Computed values

Bi4Te5S in R-3m was studied in r2SCAN+rVV10, where its density equals 7.48 g/cm³, its energy above competing phases equals 1 meV/atom and its cohesive energy equals 2.88 eV/atom.